Calculations on Fe_Si in orthorhombic Ir2Si in Pnma, no. 62 (substituted fraction x = 1/8) with DFT (PBEsol) yield a density of states N(E) averaged over approximately EF ± 0.4 eV of 0.548 states/eV per atom, a near-EF spin polarization of 2.84 %, a net spin magnetization integrated over the cell of 3.601 Bohr magnetons and a maximum local spin moment of 2.790 Bohr magnetons.
Calculations on monoclinic RaSe2F10 in C2/c, no. 15 with r²SCAN+rVV10 yield a calculated lowest direct energy gap with spin–orbit effects of 5.40 eV.
Calculations on rhombohedral ZnGaF6 in R-3, no. 148 with r²SCAN shifted to the HSE06 gap yield a calculated E_onset − Eg of 0.18 eV, a direct absorption edge (α = 10 μm⁻¹) of 1.37 eV and an ideal solar conversion efficiency of a 0.5 micron thick PV cell without phonon-assisted absorption of 26.7 %.
With hybrid DFT (HSE06), we obtain for orthorhombic KSr2OsO5 in Immm, no. 71 a calculated minimum vertical gap between the valence and conduction bands of 2.64 eV.
Calculations on rhombohedral La8Bi4SbTe3 in R-3m, no. 166 with r²SCAN+rVV10 yield a real part of the dielectric function at 633 nm of 10 and an ε″(633 nm) of 7.5.
With r²SCAN+rVV10 with HSE06 band edges, we obtain for Li_i in zinc-blende MgSe in F-43m, no. 216 a donor level (+1/0) above Ev of 3.60 eV and a donor level (+1/0) below Ec of 0.07 eV.
With hybrid DFT (HSE06), we obtain for Pb on Zr's site in amorphous ZrO2 (remark: this method failed its lab check; a learned potential made the glass; the carrier often lies away from the defect) a standard deviation of the (+1/0) charge transition level above the VBM across sites of 0.20 eV.
Calculations on tetragonal ordered Ge0.5Sn0.5PbC in I-4m2, no. 119 with DFT (r2SCAN) yield a volume of 22.0 Å3/atom.
With hybrid DFT (HSE06), we obtain for cubic SrNi3Pd4O12 in Im-3, no. 204 a highest Ni on-site moment magnitude within atom-centered spheres of 1.64 Bohr magnetons.
With r²SCAN+D4, we obtain for UAl3 in Pm-3m a ΔEf of -0.27 eV atom⁻¹. As measured, it has a formation enthalpy of -108 kJ/mol (L12, 298 K).
Calculations on an orthorhombic PdSnS(0 1 0) slab in Pca2_1, no. 29 (film thickness 6.1 Å) with DFT (r2SCAN) yield a workfunction of 4.02 eV.
With hybrid DFT (HSE06), we obtain for tetragonal Ag2GaBO4 in I-4, no. 82 a volume of 11.3 Å3/atom.
With DFT (r2SCAN), we obtain for orthorhombic Ti2AlGe3 in Pmmn, no. 59 a density of 5.92 g/cc, a ΔE vs. competing phases of 31 meV/atom, an energy of cohesion of 4.54 eV atom⁻¹ and a Fermi-level density of states of 0.34 per eV per atom.
With DFT (r2SCAN), we obtain for BiPtInO6 in P42nm a density of 9.06 g/cc.
With PBE0, we obtain for C on N's site next to Mg on B's site in BN in F-43m a donor level (+1/0) above Ev of 0.40 eV, an acceptor level (0/−1) above Ev of 1.99 eV and a double acceptor level (−1/−2) above Ev of 4.47 eV.
With DFT (r2SCAN), we obtain for rhombohedral Hf3Fe2Co7 in R-3m, no. 166 a μ_Fe of 2.72 Bohr magnetons.
With r²SCAN+rVV10, we obtain for monoclinic C3H8N4O2 in P2_1/c, no. 14 a ΔEf of -0.22 eV atom⁻¹.
With DFT (r2SCAN), we obtain for monoclinic Sc2Mn2Ga2C in C2/m, no. 12 a volume of 15.6 Å3/atom.
Calculations on rhombohedral SrAg4As2 in R-3m, no. 166 with DFT (r2SCAN) yield a total solar absorptance of an opaque surface of 57 %, a fraction of daylight transmitted by a 10-nm-thick film of 22 %, a hyperbolic spectral bandwidth Δ(ħω) of 0.00 eV and an average interband ε₂ between 800 and 2500 nm of 6.9.
Calculations on tetragonal ordered Zr0.5Ti3.5AuAg in I4mm, no. 107 with vdW-DF-cx yield a density of states N(E) averaged over approximately EF ± 0.4 eV of 0.783 states/eV per atom.
With DFT (r2SCAN), we obtain for tetragonal Co3GaAl2 in P4/mmm, no. 123 a magnetic moment per atom of 0.00 Bohr magnetons per atom.
Calculations on a random alloy of Cu2SiSe1.125S1.875 in Cc, no. 9 with DFT (r2SCAN) yield a ΔEf of -0.47 eV atom⁻¹.
With DFT (r2SCAN), we obtain for a (111) film of Ti6In2N (thickness t ≈ 10 Å (ordered-cell indices), Fe substitution at the outermost In sites) (remark: doubtful) a workfunction of 4.21 eV.
Calculations on rhombohedral SrMgSe2 in R-3m, no. 166 ((0001) biaxial strain, ε = +0.5%) with DFT-LDA yield a volume of 24.1 Å3/atom.